Computed values

When Hg₅SSe₂Te₂ [R3m, no. 160] is calculated with Stillinger-Weber (force field), the conventional cell volume (hexagonal axes) is 886.6 Å³, the number of atoms in the cell is 30 and the volume per atom is 29.55 Å³. When InSe [P63/mmc] is calculated with GGA-PBE, the conventional cell volume is 105.7 Å³, the number of formula units Z is 2 and the volume per atom is 26.42 Å³. We ran r2SCAN+rVV10 on Cu₂ZnAs₂ [P-42₁m, no. 113] and found that its conventional cell volume (10 atoms) is 170.5 Å³. We ran r2SCAN+rVV10 on YMoSe3 [P-1] and found that its conventional cell volume (20 atoms) is 447.2 Å³ and its volume per atom is 22.36 Å³. When EuBi2O4I [P4/mmm] is calculated with LDA+U, the conventional cell volume is 143.2 Å³ and the number of atoms in the cell is 8. We ran HSE06 on Sb₂O(SO₄)₂ [P4₁2₁2, no. 92] and found that its conventional cell volume (52 atoms) is 828.4 Å³ and its volume per atom is 15.93 Å³. We ran r²SCAN on Ca₃SnS₄ [Pmn2₁, no. 31] and found that its conventional cell volume (Z = 2) is 377.6 Å³. When MnPtPdNi5 [P4/mmm] is calculated with GGA-PBEsol, the conventional cell volume (Z = 1) is 94.41 Å³. We ran rVV10 on ZrSe₂ [P6₃mc, no. 186] and found that its conventional cell volume is 158.5 Å³ and its number of formula units Z is 2. We ran HSE06+D3(BJ) on InSbSeTe2 [C2/m] and found that its conventional cell volume (20 atoms) is 566.3 Å³. We ran GGA-PBEsol on PbAs₂O₆ [P-31m, no. 162] and found that its conventional cell volume (Z = 1) is 115.1 Å³. When ZrGaAl [Pmma, no. 51] is calculated with r²SCAN, the conventional cell volume (6 atoms) is 107.5 Å³. We ran r²SCAN on Zn₃WO₅ [Pmc2₁, no. 26] and found that its conventional cell volume is 804.2 Å³, its number of formula units Z is 8 and its volume per atom is 11.17 Å³. When FeNi6Pd [P-6m2] is calculated with r²SCAN, the conventional cell volume is 90.56 Å³ and the number of formula units Z is 1. We ran GGA-PBEsol on AlIn3Sn2S2 [C2] and found that its conventional cell volume is 462.7 Å³ and its number of formula units Z is 2. We ran MACE-MPA-0+D3(BJ) (machine-learned potential) on GeSn₂S₅Se [P3m1, no. 156] and found that its conventional cell volume (9 atoms) is 198.4 Å³. When WSeS [P-6m2] is calculated with HSE06+D3, the conventional cell volume is 108.2 Å³ and the number of atoms in the cell is 6. We ran PET-OMAD-S (machine-learned potential) on Pt₂InSb [Pmn2₁, no. 31] and found that its conventional cell volume is 153.4 Å³, its number of atoms in the cell is 8 and its volume per atom is 19.17 Å³. When Cu2Ag7 [P-31m] is calculated with MACE-MPA-0 (machine-learned potential), the conventional cell volume is 151.4 Å³, the number of atoms in the cell is 9 and the volume per atom is 16.83 Å³. When Ti₃C₂Si [P6₃/mmc, no. 194] is calculated with PET-OMat-S (machine-learned potential), the conventional cell volume is 145.4 Å³ and the number of atoms in the cell is 12. When ZrNbNi₄Si₄ [P4/mmm, no. 123] is calculated with r²SCAN, the conventional cell volume (10 atoms) is 131.6 Å³. When MgCd₃Te₄ [Pm, no. 6] is calculated with GGA-PBEsol, the conventional cell volume is 272.3 Å³ and the number of formula units Z is 1. When Ca₃SiO [Imma, no. 74] is calculated with GGA-PBEsol, the conventional cell volume (20 atoms) is 404.5 Å³. We ran r²SCAN on NbNiAs₂ [Pnma, no. 62] and found that its conventional cell volume is 260.2 Å³ and its number of formula units Z is 4.